At the GGA-PBE level, WC-type niobium(III) nitride shows a volume of the conventional unit cell of 21.94 Å³ and a number of atoms in the cell of 2. At the GGA-PBEsol level, palladium silver selenide (PdAg2Se) (Cmcm, orthorhombic) shows a volume of the conventional unit cell (16 atoms) of 281.3 Å³ and a volume per atom of 17.58 Å³. At the LAK level, lanthanum aluminum ruthenium oxide (La2AlRuO6) (P4/mmm, tetragonal) shows a volume of the conventional unit cell of 120.3 Å³ and a number of atoms in the cell of 10. At the GGA-PBEsol level, the Ba-Sr-Rh-Zn compound BaSrRh6Zn4 (P6/mmm, hexagonal) shows a volume of the conventional unit cell of 208.1 Å³ and a number of atoms in the cell of 12. At the PBEsol+U level, palladium silver gold oxide (Pd3Ag2AuO6) (P2/m, monoclinic) shows a volume of the conventional unit cell of 161.3 Å³ and a number of formula units Z of 1. According to r2SCAN+rVV10, Cl2F3HOSn2 (P1, triclinic) has a volume of the conventional unit cell of 154.3 Å³ and a number of atoms in the cell of 9. According to r²SCAN, AuBeCuSe4Si (I-4, tetragonal) has a volume of the conventional unit cell of 335.3 Å³ and a number of atoms in the cell of 16. According to PBE0, Cl4K2Se (I4/mmm, tetragonal) has a volume of the conventional unit cell (14 atoms) of 437.5 Å³. According to GGA-PBEsol, LaLu5WO12 (P1) has a volume of the conventional unit cell (Z = 1) of 249.5 Å³. According to HISS, Ti4MnPd3 (P4/mmm) has a volume of the conventional unit cell (Z = 1) of 119.0 Å³. At the GGA-PBEsol level, NbGa3 (I4/mmm) shows a volume of the conventional unit cell of 124.7 Å³ and a number of atoms in the cell of 8. According to r²SCAN, LiInSe2 (I41/amd) has a volume of the conventional unit cell (16 atoms) of 350.9 Å³. At the HSE06 level, Ag2S2SiTe2Zn (Fmm2, orthorhombic) shows a volume of the conventional unit cell of 815.3 Å³ and a number of atoms in the cell of 32. At the HSE06 level, dilead trioxide (P21/c, monoclinic) shows a volume of the conventional unit cell (20 atoms) of 312.2 Å³. At the r²SCAN level, pyrite-type magnesium ditelluride (Pa-3, cubic) shows a volume of the conventional unit cell (12 atoms) of 354.7 Å³. At the r²SCAN level, aluminum hafnium nitride (Al2Hf3N5) (I4/mmm, tetragonal) shows a volume of the conventional unit cell of 212.2 Å³ and a number of atoms in the cell of 20. According to HSE06, the Au-In-Sn compound Au2In7Sn (P1, triclinic) has a volume of the conventional unit cell (Z = 1) of 251.1 Å³. According to optPBE-vdW, InSbS4 (P2/m) has a volume of the conventional unit cell (6 atoms) of 144.8 Å³. At the r²SCAN level, As3B4GaPSb (P1, triclinic) shows a volume of the conventional unit cell (10 atoms) of 156.4 Å³ and a volume per atom of 15.64 Å³. At the r²SCAN level, N2O2SnZn3 (Pm, monoclinic) shows a volume of the conventional unit cell (Z = 1) of 101.9 Å³. At the SevenNet-l3i5 (machine-learned potential) level, indium gallium silicide (InGa2Si) (Pmmm, orthorhombic) (remark: doubtful: it relaxed to a cell whose proportions differ from the given one's by over 8%) shows a volume of the conventional unit cell of 84.24 Å³ and a number of atoms in the cell of 4. At the HSE06 level, tetragonal strontium zirconium trioxide shows a volume of the conventional unit cell (20 atoms) of 277.4 Å³. According to r2SCAN+U, vanadium molybdenum fluoride (VMoF6) (Fm-3m, cubic) has a volume of the conventional unit cell of 508.2 Å³ and a number of formula units Z of 4. At the GGA-PBE level, GeO8Sn3 (Immm, orthorhombic) shows a volume of the conventional unit cell of 285.6 Å³, a number of formula units Z of 2 and a volume per atom of 11.90 Å³.